Simulation summary

With DFT (r2SCAN), we obtain for the (103) surface plane of TiTa2C3 (space group Immm) (remark: on (103), next to C and Ta) an activation barrier Ea for H2(ads) dissociation calculated with the r2SCAN functional of 0.60 eV, a H2 dissociation barrier starting from the gas-phase molecule at the r2SCAN level of 0.476 eV, an EFS(H2 dissociation, adjacent fragments, r²SCAN) of 0.23 eV and a transition-state energy ETS for dissociative adsorption of H2 (r²SCAN) of 0.48 eV.
With DFT (r2SCAN), we obtain for the (001) surface plane of ZrRh2SnSb2 (space group P-4m2) (remark: on (001), next to Rh) an activation barrier Ea for H2(ads) dissociation calculated with the r2SCAN functional of 0.27 eV, a transition-state energy ETS for dissociative adsorption of H2 (r²SCAN) of -0.03 eV and an EFS(H2 dissociation, adjacent fragments, r²SCAN) of -0.07 eV.